According to r²SCAN, tetragonal Pt$_{3}$Si$_{4}$Sr$_{2}$Zn (P$\bar{4}$m2, tetragonal) has a calculated E$_{g}$^SOC of 0.00 eV.

According to r²SCAN, selenium incorporated on the oxygen sublattice (Se$_\text{O}$) in antiperovskite Ca$_{3}$OSn (sublattice concentration 1/7) has a lattice parameter a of 4.903 Å, a mean dopant–neighbour distance over the 6 closest atoms of 2.679 Å and a per-atom volume change ΔV/V$_{0}$ of 5.407 %.

At the r²SCAN+SOC level, conduction electrons in cubic Mg$_{3}$Se$_{4}$Zn (P$\bar{4}$3m, cubic) shows a largest ratio of power factor to scattering time at 300 K of 1.8 ×10¹⁰ W/(m K² s), a largest ratio of power factor to scattering time at 600 K of 4.9 ×10¹⁰ W/(m K² s) and a largest ratio of power factor to scattering time at 900 K of 10 ×10¹⁰ W/(m K² s).

At the r²SCAN+rVV10 level, trigonal Mo$_{3}$S$_{4}$Se$_{2}$Te$_{2}$W (P3m1, trigonal) shows a Drude plasma energy ħΩ_p of 0.56 eV, an RMS Fermi velocity of 1.94 ×10⁵ m/s, a ρ$_{0λ}$ product of 331 ×10⁻¹⁶ Ω m², a minimum unscreened plasma frequency of 0.00 eV, an ω$_{p}$,max of 0.69 eV and a ρλ product along the best axis of 221 ×10⁻¹⁶ Ω m².

According to r²SCAN, orthorhombic BaSrZn$_{4}$ (Immm, orthorhombic) has a G of 12.9 GPa, a modulus of elasticity of 34.4 GPa, a Poisson's ratio of 0.34, a mass density of 5.05 g/cm3, a bulk modulus (K) of 34.2 GPa and a universal anisotropic index of 0.18.

At the HSE06+SOC level, conduction electrons in orthorhombic BaGe$_{2}$Sr$_{3}$ (Pmc2$_{1}$, orthorhombic) shows a S (600 K, doping 1e+18 cm⁻³) of -401 uV/K, a S (600 K, doping 1e+19 cm⁻³) of -223 uV/K and a S (600 K, doping 1e+20 cm⁻³) of -87 uV/K.

At the HSE06+SOC level, holes in BiGeTe3 (C2/m) shows a S (900 K, doping 1e+18 cm⁻³) of -40 uV/K, a S (900 K, doping 1e+19 cm⁻³) of -37 uV/K, a S (900 K, doping 1e+20 cm⁻³) of -3 uV/K and a S (900 K, doping 1e+21 cm⁻³) of 84 uV/K.

At the PET-MAD-S 1.6+D3(BJ) (machine-learned potential) level, trigonal Mg$_{5}$S$_{4}$Te$_{2}$Zn (P3m1, trigonal) shows a Hill shear modulus of 17.66 GPa, a polycrystalline Young's modulus (Hill) of 47.52 GPa, a C$_{11}$ of 77.37 GPa, a C$_{12}$ of 39.07 GPa, a C$_{13}$ of 36.09 GPa and a C$_{33}$ of 83.73 GPa.

According to r²SCAN, monoclinic Cr$_{2}$Na$_{3}$P$_{3}$S$_{12}$ (P2$_{1}$/c, monoclinic) has a mean Bader basin volume V$_{Bader}$ of Na of 11.0 Å3, a mean Bader basin volume V$_{Bader}$ of Cr of 9.8 Å3, a mean Bader basin volume V$_{Bader}$ of P of 10.1 Å3 and a mean Bader basin volume V$_{Bader}$ of S of 31.6 Å3.

According to r²SCAN+rVV10 and r²SCAN, SeS (C2) has a position of the strongest infrared absorption band of 539 cm^-1, a highest infrared intensity among the vibrational modes of 23.1 km/mol, a total intensity of the IR-active modes of 32.6 km/mol and an ω$_{LO}$,max of 543 cm^-1.

According to r²SCAN+rVV10, monoclinic PaS$_{6}$Tl$_{2}$Y$_{2}$ (C2/m, monoclinic) has a magnitude of m$_{s}$(Pa) with SOC of 0.81 Bohr magnetons and a total spin mag. moment incl. SO coupling of 0.93 μB per formula unit.

According to r²SCAN, hexagonal La$_{2}$O$_{2}$S (-2% [1$\bar{1}$00] uniaxial strain) has a lattice parameter a of 4.001 Å, a c of 6.995 Å, a mass density of 5.777 g/cm3, an avg. NN distance r$_{NN}$ of 2.524 Å, a shortest La nearest-neighbour distance of 2.399 Å and a d$_{max}$ from La to its first coordination shell of 2.428 Å. In experiments on La2O2S (A-type rare earth oxide, P-3m1), a = 4.051, c = 6.943 Å. In experiments on unstrained La2O2S (hexagonal, P-3m1), the density is 5.75 g/cm³.

At the r²SCAN with HSE06 band edges level, lanthanum incorporated on the strontium sublattice (La$_\text{Sr}$) in orthorhombic Ca$_{3}$Ge$_{2}$Sr (Pmc2$_{1}$, orthorhombic) (at the defect's most favorable μ limit) shows a ΔE$_{f}$(q = +1) with the Fermi energy at the VBM of -0.49 eV and a ΔE$_{f}$(q = 0) with the Fermi energy at the VBM of 0.31 eV.

According to optB88-vdW, Ta substituting for Hf in Hf2V3Fe (R-3m) (1 in 8) has a DOS within ~0.4 eV of E$_{F}$ of 0.973 states/eV per atom.

According to LDA, rhombohedral BaF$_{6}$Ni (R$\bar{3}$m, rhombohedral) (+4.5% biaxial strain in (0001), no Poisson relaxation) has a hole effective mass m$_{h}$* harmonically averaged over directions of 5.518 mₑ, an energy relative to the unstrained structure of 23.39 meV per atom and a direction-averaged in-plane stress σ$_{ip}$ (positive for tension) of 5.571 GPa.

At the r²SCAN level, the (12$\bar{3}$2) surface plane of rhombohedral CrIn$_{3}$O$_{6}$ (R$\bar{3}$, rhombohedral) shows a surface energy σ of 1.52 J m-2.

At the r²SCAN level, tetragonal In$_{7}$Ir$_{5}$ (I4mm, tetragonal) shows a hyperbolic bandwidth of 0.00 eV and a mean ε2 over 800–2500 nm (interband only, no Drude term) of 40.

At the r²SCAN level, monoclinic RbSe$_{8}$Y$_{5}$ (C2/m, monoclinic) shows an electronic band gap at the r2SCAN level without SOC of 2.08 eV.

At the r²SCAN level, orthorhombic La$_{2}$N$_{4}$SrTi (Cmcm, orthorhombic) shows an electron effective mass m$_{e}$* along the a direction of 0.46 mₑ, an electron effective mass along b of 0.56 mₑ and a m$_{e}$* along c of 0.90 mₑ.

According to HSE, tetragonal BaCuLa$_{2}$O$_{5}$ (I4/mcm, tetragonal) has a calculated bandgap energy of 2.60 eV.

According to r²SCAN+rVV10, cubic Bi$_{4}$Cu$_{3}$La$_{3}$ (I$\bar{4}$3d, cubic) has a bulk modulus of 70 GPa.

According to GGA-PBEsol, orthorhombic CCr$_{4}$Cu$_{2}$N (Pmm2, orthorhombic) (-0.75% [001] uniaxial strain) has a lattice parameter a of 2.717 Å, a lattice constant b of 3.870 Å, a c of 7.683 Å, a mass density of 7.422 g/cm3, an avg. NN distance r$_{NN}$ of 2.023 Å and a shortest C nearest-neighbour distance of 1.870 Å.

At the optB88-vdW level, Ag2CdI4 (P-42m) shows a Debye characteristic temperature from elastic data of 98.67 K.

At the PET-OMat-S (machine-learned potential) level, neutral carbon in an interstitial position (C$_\text{i}$) in orthorhombic Au$_{2}$CaZn$_{5}$ (Immm, orthorhombic) (24-atom cell, μ$_{i}$ = μ$_{i}$(pure element)) shows a defect formation enthalpy ΔH$_{f}$ of 2.66 eV.

According to r²SCAN+rVV10 with HSE06 band edges, In vacancy in HgInAsSe (R3m) has a charge-state transition level (+/0) referenced to the VBM of 0.20 eV and a charge-state transition level (+/0) under the CBM of 0.00 eV.

According to rVV10, orthorhombic FHO (P2$_{1}$2$_{1}$2$_{1}$, orthorhombic) (remark: without LO-TO splitting) has a top zone-centre optical mode of 3238 cm^-1.

At the HSE level, interstitial selenium (Se$_\text{i}$) in monoclinic Al$_{2}$Se$_{3}$ (Cc, monoclinic) (remark: further charges may be stable) shows a charge-state transition level (0/2-) referenced to the VBM of 1.72 eV and a charge-state transition level (0/2-) under the CBM of 1.17 eV.

At the r²SCAN level, trigonal GaGeO$_{3}$ (P$\bar{3}$1m, trigonal) (at a temperature of 300 K) shows a lattice thermal conductivity (k$_{L}$) of 27 W/(m·K), an isotopically pure κ$_{ph}$ of 27 W/(m·K), a lattice thermal conductivity of a polycrystal with 100 nm grains of 11 W/(m·K), a lattice thermal diffusivity α$_{L}$ of 11 mm²/s, a volumetric heat capacity at constant volume of 2.44 MJ/(m³ K) and a specific-heat-weighted anharmonic phonon linewidth in percent of frequency of 1.3.

At the B3LYP level, S (P3221) shows a calculated direct gap E$_{g}$,dir of 3.880 eV.

According to r²SCAN, SrRuO4F (C2/m) has a pressure coefficient of the band gap dE_g/dP of 20.3 meV/GPa, a calculated band gap volume deformation potential of -0.70 eV, a calculated direct-gap volume deformation potential a$_{V}$ of -1.05 eV, a logarithmic derivative of the magnetic moment with respect to volume of 0.00 and a bulk modulus (K) of 34.6 GPa.

At the r²SCAN level, orthorhombic As$_{3}$Au$_{5}$ (Amm2, orthorhombic) shows a ρλ figure of merit along the worst transport axis of 27.8 ×10⁻¹⁶ Ω m².

According to r²SCAN+rVV10, CY$_{2}$ electride (R$\bar{3}$m, rhombohedral) has an yttrium phonon band centre of 153 cm^-1 and a carbon phonon band centre of 394 cm^-1.